{"compound": "strontium erbium rhenium oxide (Sr2ErReO6)", "space_group": "Fm-3m", "method": "DFT-r2SCAN", "remark": "4f levels left out", "net magnetic moment excluding 4f moments [μB per formula unit]": 2, "μ₀M (excl. 4f moments) [T]": 0.17, "Fermi-level spin polarization in percent (4f moments excluded)": 100}
{"compound": "NbW4PtAl2 intermetallic", "space_group": "Pm", "method": "mBEEF", "volume [Å3/atom]": 15.3}
{"compound": "barium aluminum oxide (BaAl4O7)", "space_group": "Pnma", "method": "DFT-r2SCAN", "stiffness coefficient c44 [GPa]": 27.7, "stiffness coefficient c55 [GPa]": 45.7, "stiffness coefficient c66 [GPa]": 28.1}
{"compound": "Gd2CBr(0001) surface", "space_group": "P6_3/mmc", "system": "a half-occupied layer of Br termination above Gd", "method": "DFT-r2SCAN", "half the trace of the surface stress tensor (tensile positive) [N/m]": 0.6}
{"compound": "ZrHf4CN4", "space_group": "I4mm", "system": "substitutional O on the N site (site 1 of 4), sublattice concentration 1/20", "method": "DFT-HSE06", "electronic DOS in a window of about ±0.4 eV centered on the Fermi energy [states/eV per atom]": 0.226}
{"compound": "aluminum arsenide (AlAs)", "system": "Al-site vacancy", "method": "DFT-HSE06", "remark": "v_Al can rearrange into a lower defect", "total magnetic moment in charge state -2 [Bohr magnetons]": 1, "total magnetic moment in charge state -3 [Bohr magnetons]": 0}
{"compound": "zirconium tantalum carbide (Zr2TaC3)", "space_group": "Pnma", "method": "DFT-r2SCAN", "ħω_p [eV]": 4.85, "root mean square (RMS) electron velocity on the Fermi surface [×10⁵ m/s]": 7.08, "ρ·λ [×10⁻¹⁶ Ω m²]": 15.4, "min. plasma freq. [eV]": 4.65, "max. plasma freq. [eV]": 5.16, "best-axis ρλ [×10⁻¹⁶ Ω m²]": 13.3}
{"compound": "RbAgO (110) deposited on praseodymium oxyiodide (001)", "method": "r²SCAN+rVV10", "W_sep [J m-2]": 0.212, "shortest interatomic distance across the interface [angstrom]": 3.79, "potential step due to the interface dipole [eV]": -0.0863}
{"compound": "BeH4P2O4", "space_group": "P4_12_12", "method": "r²SCAN and r²SCAN+rVV10", "remark": "signs depend on the cell's orientation", "r41^el [pm/V]": 0.00}
{"compound": "strontium aluminum protactinium oxide (Sr2AlPaO6)", "space_group": "P2_1/c", "method": "r²SCAN shifted to the HSE06 gap", "long-wavelength refractive index": 1.91, "electronic contribution to the dielectric constant": 3.64, "n(589 nm)": 1.94, "Δn (long-wavelength limit)": 0.012, "birefringence Δn at 589 nm": 0.013, "Abbe's number": 48}
{"compound": "Cs2NaMnClF5", "space_group": "I4mm", "method": "DFT-HSE06", "volume [Å3/atom]": 20.1}
{"compound": "MgSbAs", "space_group": "I212121", "method": "DFT-PBEsol", "remark": "doubtful", "static relative permittivity": 19.9}
{"compound": "Th3P4-type Zr3N4", "system": "n-type carriers", "method": "HSE06 with spin–orbit coupling", "thermoelectric power (TEP) at 600 K with doping of 1e+18 per cubic centimetre [μV/K]": -526, "thermoelectric power (TEP) at 600 K with doping of 1e+19 per cubic centimetre [μV/K]": -329, "thermoelectric power (TEP) at 600 K with doping of 1e+20 per cubic centimetre [μV/K]": -149, "thermoelectric power (TEP) at 600 K with doping of 1e+21 per cubic centimetre [μV/K]": -43}
{"compound": "MnBPO6H2", "space_group": "P3_121", "method": "r²SCAN+U shifted to the HSE06 gap", "long-wavelength refractive index": 1.61, "electronic contribution to the dielectric constant": 2.60, "n(589 nm)": 1.63, "Δn (long-wavelength limit)": 0.017, "birefringence Δn at 589 nm": 0.017, "Abbe's number": 78}
{"compound": "GdRhGa intermetallic", "space_group": "P-62m", "system": "at the lattice parameters of LaRhGa", "method": "BEEF-vdW", "net magnetization [Bohr magnetons per atom]": 2.36}
{"compound": "Na5WSbSe8", "space_group": "C2", "method": "DFT-r2SCAN", "E_f [eV atom⁻¹]": -0.84}